First-principles data

MnFe3B4 (Pmm2) was studied in HISS, where its net moment equals 9.40 μB/formula unit.

FeCo2Pd intermetallic (Pmm2, orthorhombic) was studied in LDA (VWN) (remark: another spin order may be lower), where its net moment equals 6.21 μB/formula unit.

Within r2SCAN+rVV10, Nb4PS9 (P3m1) is found to have a net moment of 0.00 μB/formula unit.

Y3Tc2Si3 (yttrium technetium silicide) (Cmcm, orthorhombic) was studied in r2SCAN meta-GGA, where its net moment equals 0.00 μB/formula unit.